First-principles data

r2SCAN with spin–orbit coupling run on BiS2 (C2/m, #12) (remark: The undoped crystal's own electrons and holes change the coefficient by 10 μV/K or more up to 10¹⁸ per cm³ at 900 K, and the second set's often at heavier doping and lower temperature too. Those values hang on the gap, and on giving electrons and holes the same relaxation time. r2SCAN usually makes a gap too narrow. HSE06 gives these bands a gap of 1.23 eV) finished: undoped conductivity over relaxation time (best conducting, 600 K) = 0.0016 ×10¹⁸ per Ω m s, undoped conductivity over relaxation time (best conducting, 900 K) = 0.059 ×10¹⁸ per Ω m s, undoped conductivity over relaxation time (second, 600 K) = 0.0010 ×10¹⁸ per Ω m s, undoped conductivity over relaxation time (second, 900 K) = 0.043 ×10¹⁸ per Ω m s, undoped conductivity over relaxation time (third, 600 K) = 0.00024 ×10¹⁸ per Ω m s, undoped conductivity over relaxation time (third, 900 K) = 0.010 ×10¹⁸ per Ω m s
LAK run on Cu3In (P63/mmc, #194) finished: density of states within about 0.4 eV of the Fermi level = 0.302 states/eV per atom
r2SCAN meta-GGA run on Mg2TiO4 (P4122), no spin finished: formation energy = -3.16 eV/atom [measured: Mg2TiO4 (Fd-3m): formation enthalpy = -2164 kJ/mol (298 K)]
r2SCAN meta-GGA run on Nb5Ru6Al (Immm, #71) finished: states at the Fermi level = 0.76 per eV per atom
HSE06 with spin–orbit coupling run on BrCl (Cmcm, #63), electron carriers finished: highest power factor over relaxation time (300 K) = 24 ×10¹⁰ W/(m K² s), highest power factor over relaxation time (600 K) = 47 ×10¹⁰ W/(m K² s), highest power factor over relaxation time (900 K) = 57 ×10¹⁰ W/(m K² s)
r2SCAN meta-GGA run on YRh2Sn (P63/mmc, #194) finished: mean Bader charge (Y) = 1.74 e, mean Bader charge (Rh) = -1.02 e, mean Bader charge (Sn) = 0.30 e
DFT (PBEsol) run on hexagonal VB2, +3% uniaxial strain along [0001] (remark: without LO-TO splitting) finished: highest zone-center phonon = 962 cm-1
r2SCAN meta-GGA run on Ca2NbMoO6 (P21/c, #14) finished: magnetisation = 0.00 T
r2SCAN meta-GGA run on ordered In0.125Ga0.875N (Cm, #8), at 300 K finished: frequency below which heat is carried (50%) = 80 cm-1, frequency below which heat is carried (90%) = 202 cm-1
HSE06 with spin–orbit coupling run on BaCaSn (Pnma), electrons finished: Seebeck coefficient at 900 K (doping 1e+18 per cm³) = -244 μV/K, Seebeck coefficient at 900 K (doping 1e+19 per cm³) = -313 μV/K, Seebeck coefficient at 900 K (doping 1e+20 per cm³) = -176 μV/K, Seebeck coefficient at 900 K (doping 1e+21 per cm³) = -88 μV/K
r2SCAN meta-GGA run on SrPd3Pt2 (P6/mmm, #191) finished: interband ε2 (3 eV) = 9.5, interband ε2 (5 eV) = 4.9
HSE06 with spin–orbit coupling run on junction between In0.625Ga0.375As0.6875P0.3125 and InxAl1−xP (x = 0.9375), pseudomorphic on InP(110) finished: electron barrier from the first layer into the second = 0.282 eV, hole barrier from the first layer into the second = 0.384 eV, calculated first layer's gap = 0.802 eV, calculated second layer's gap = 1.468 eV
HSE06 hybrid DFT run on CsAlSe2 (C2/c, #15), (001) slab, 11.1 Å film finished: mean distance to the nearest neighbour = 2.675 Å, distance between the film's outermost nuclei = 10.13 Å, shortest distance between two atoms = 2.213 Å
r2SCAN+U run on Na2MnPd2O6 (C2/m, #12) finished: nearest neighbours (Pd–O) = 2.01 Å, nearest neighbours (Mn–O) = 2.10 Å, nearest neighbours (Na–O) = 2.36 Å
r2SCAN meta-GGA run on Sr3Mo2N6 (Imm2, #44), at 600 K finished: lattice thermal conductivity within one 100 nm grain (a) = 4.0 W/(m K), lattice thermal conductivity within one 100 nm grain (b) = 1.8 W/(m K), lattice thermal conductivity within one 100 nm grain (c) = 2.2 W/(m K)
r2SCAN meta-GGA run on Ti4CAs2N (P-3m1, #164) finished: bulk modulus = 187 GPa
rev-vdW-DF2 run on HfTiSi (P-62m) finished: density of states within about 0.2 eV of the Fermi level = 0.559 states/eV per atom
r2SCAN meta-GGA run on Ag (Fm-3m), dilute Al solute (remark: it replaces Ag) finished: heat of solution from its element = -0.14 eV, heat of solution at saturation = 0.17 eV, change of volume = -2.4 Å³ per solute atom, strongest binding with a neighbouring vacancy = 0.01 eV
HSE06 hybrid DFT run on CoAlIrO6 (P-31c, #163) finished: sizes of the largest moments within atomic spheres (Co) = 3.12 μB, sizes of the largest moments within atomic spheres (Ir) = 1.08 μB, sizes of the largest moments within atomic spheres (O) = 0.25 μB
r2SCAN shifted to the HSE06 gap run on Na2MnGaS4 (I-4, #82) finished: calculated onset above band gap = 0.06 eV, onset of direct absorption at 10 per μm = 1.99 eV, direct absorption at 589 nm = 17 per μm, efficiency of an ideal solar cell 0.5 μm thick by direct absorption = 24.4 %
r2SCAN+rVV10 with HSE06 band edges run on Bi4In2S9 (P-3c1), In vacancy finished: transition level above valence band (+3/+1) = 0.37 eV, transition level below conduction band (+3/+1) = 0.89 eV, transition level above valence band (+1/-3) = 0.48 eV, transition level below conduction band (+1/-3) = 0.78 eV
r2SCAN+rVV10 run on CsRbSiOSeS (C2/m) finished: electron mass (at 9° from a) = 0.30 m_e, electron mass (at 9° from the normal to the ab plane) = 0.40 m_e, electron mass (along b) = 0.53 m_e
r2SCAN meta-GGA run on La4RhIn12 (Im-3m, #229) finished: nearest neighbours (Rh–In) = 2.69 Å, nearest neighbours (In–In) = 3.18 Å, nearest neighbours (La–In) = 3.38 Å
HSEsol run on In2GaP3 (Cmc21, #36) finished: calculated smallest direct gap = 1.575 eV